Computed values

At the r2SCAN+rVV10 level, Bi2 Mg2 Na1 [P-3m1] shows a conventional cell volume of 148.9 Å³ and a number of atoms in the cell of 5.